| crystal | symmetry | method | m_spin(Ce) [μ_B] |
|---|---|---|---|
| CeSi | Pnma | AM05 | 0.40 |